DFT results

* inverse perovskite OSnSr3: HSE06 hybrid DFT unit cell volume (Z = 1) 136.3 Å³
* ordered Si0.5Ge0.5 [P-3m1, No. 164]: RPBE unit cell volume (4 atoms) 90.24 Å³
* intermetallic TaNiIn2 [I4/mmm, No. 139]: SevenNet-l3i5 (machine-learned potential) unit cell volume 145.3 Å³, number of atoms in the cell 8
* potassium barium vanadium fluoride (K2Ba2V3F12) [R-3, No. 148]: r2SCAN+U unit cell volume (hexagonal axes, 57 atoms) 890.3 Å³
* ScZnPS [P3m1]: r2SCAN+rVV10 unit cell volume 76.60 Å³, number of atoms in the cell 4
* GdHI [P-6m2, No. 187]: r2SCAN meta-GGA unit cell volume (Z = 1) 66.45 Å³, volume per atom 22.15 Å³
* Pd8Ge3 [P-3]: r2SCAN meta-GGA unit cell volume 496.3 Å³, number of atoms in the cell 33
* Cl2IRbSn [P2_1/m, No. 11]: HSE06 hybrid DFT unit cell volume 390.6 Å³, number of formula units Z 2
* chromium niobium carbide (CrNbC2) [Pmm2, No. 25]: DFT-LDA unit cell volume (Z = 1) 38.45 Å³, volume per atom 9.612 Å³
* Mg2Se3TeZn2 [Cm, No. 8]: GGA-PBEsol unit cell volume 411.5 Å³, number of atoms in the cell 16
* MgO6SrWY [Cm, No. 8]: TM unit cell volume (20 atoms) 258.3 Å³, volume per atom 12.91 Å³
* Sm2Zn5As6 [P3m1]: r2SCAN meta-GGA unit cell volume (13 atoms) 292.2 Å³, volume per atom 22.48 Å³